Task: estimate the SevenNet-l3i5+D3(BJ) (machine-learned potential) result for Ag₂Rb₃I₅ [Immm].
Answer: unit cell volume 764.7 Å³, number of atoms in the cell 20 and volume per atom 38.24 Å³

Task: estimate the PBEsol result for GaCdPd₆ [P-6m2].
Answer: unit cell volume 119.7 Å³ and number of atoms in the cell 8

Task: estimate the LAK result for AlAg₂Mg [Fm-3m].
Answer: unit cell volume 284.5 Å³ and number of atoms in the cell 16

Task: estimate the PBEsol result for GaAl4BN6 [P3m1].
Answer: unit cell volume (Z = 1) 118.7 Å³

Task: estimate the PBEsol result for Sn₄MnTe₂Se₃ [Cm].
Answer: unit cell volume (20 atoms) 535.9 Å³

Q: What does HSE06 give for SnHf₂Sb₃ [P-4m2]?
A: The unit cell volume (Z = 1) is 141.6 Å³.

Q: What does r2SCAN give for CuSiP₂ [I-42d]?
A: The unit cell volume is 283.7 Å³ and the number of formula units Z is 4.

Q: What does LDA give for HgZn3S4 [R3m]?
A: The unit cell volume (hexagonal axes, 24 atoms) is 481.8 Å³.

Task: estimate the r2SCAN+rVV10 result for InAuSr [Pnma].
Answer: unit cell volume 309.2 Å³ and number of atoms in the cell 12

Q: What does r2SCAN give for Ga₃CuZr₄ [Pmm2]?
A: The unit cell volume is 151.3 Å³, the number of formula units Z is 1 and the volume per atom is 18.91 Å³.

Task: estimate the r2SCAN+rVV10 result for Ba3IrZn [P21/m].
Answer: unit cell volume 380.2 Å³, number of atoms in the cell 10 and volume per atom 38.02 Å³

Task: estimate the PBEsol result for ZrSi3C4 [R3m].
Answer: unit cell volume (hexagonal axes, Z = 3) 283.9 Å³

Q: What does HSE06 give for orthorhombic RuB₂?
A: The unit cell volume (Z = 2) is 52.89 Å³.

Q: What does PBE+D3 give for rhombohedral perovskite AlLaO₃?
A: The unit cell volume (hexagonal axes, Z = 6) is 327.6 Å³.

Task: estimate the r2SCAN+rVV10 result for K3NaAu2As2 [P21/m].
Answer: unit cell volume 431.5 Å³ and number of atoms in the cell 16

Q: What does revPBE+U+D3(BJ)-ATM give for Mg3ZnO4 [Cmmm]?
A: The unit cell volume is 151.4 Å³ and the number of formula units Z is 2.

Q: What does PET-OMat-S (machine-learned potential) give for V₅C₆ [Cmmm]?
A: The unit cell volume (22 atoms) is 188.0 Å³ and the volume per atom is 8.546 Å³.

Task: estimate the r2SCAN result for perovskite MnRbF₃ [Pm-3m].
Answer: unit cell volume (5 atoms) 75.44 Å³ and volume per atom 15.09 Å³

Q: What does r2SCAN give for Rb2KInBr4 [P2/m]?
A: The unit cell volume is 311.2 Å³, the number of atoms in the cell is 8 and the volume per atom is 38.91 Å³.

Q: What does PET-OMat-S (machine-learned potential) give for PdNiSr₂Te₄ [C2/m]?
A: The unit cell volume is 493.5 Å³ and the number of formula units Z is 2.

Task: estimate the LDA result for CdBaSe₂O₆ [R-3].
Answer: unit cell volume (hexagonal axes, Z = 3) 472.2 Å³ and volume per atom 15.74 Å³

Task: estimate the PBE result for Ag3NiAl4 [R3].
Answer: unit cell volume (hexagonal axes, Z = 3) 377.2 Å³

Q: What does HSE06 give for Al(CO₃)(OH) [Cc]?
A: The unit cell volume is 296.5 Å³ and the number of atoms in the cell is 28.

Task: estimate the vdW-DF3-opt2 result for NaAgGaAlO4 [I-4].
Answer: unit cell volume 207.3 Å³ and number of atoms in the cell 16

Task: estimate the r2SCAN result for NiCuO₂ [Pmmm].
Answer: unit cell volume 122.0 Å³ and number of formula units Z 3

Q: What does PBE give for ZnNi₂Sm [R-3m]?
A: The unit cell volume (hexagonal axes) is 573.1 Å³ and the number of formula units Z is 9.

Task: estimate the HSE06 result for LiCa5V3O9 [Cm].
Answer: unit cell volume (36 atoms) 423.4 Å³

Q: What does r2SCAN give for KTl [Cmce]?
A: The unit cell volume is 1924 Å³, the number of formula units Z is 24 and the volume per atom is 40.08 Å³.

Task: estimate the PBEsol result for MoNb₂O₃ [P4/mmm].
Answer: unit cell volume 71.70 Å³ and number of formula units Z 1

Q: What does AM05 give for LiOH [P4/nmm]?
A: The unit cell volume is 57.90 Å³, the number of atoms in the cell is 6 and the volume per atom is 9.650 Å³.

Task: estimate the r2SCAN+rVV10 result for Si₂Se₃S [Cm].
Answer: unit cell volume 326.4 Å³ and number of formula units Z 2

Q: What does r2SCAN+rVV10 give for BNH₂ [Pmn2₁]?
A: The unit cell volume (8 atoms) is 49.68 Å³.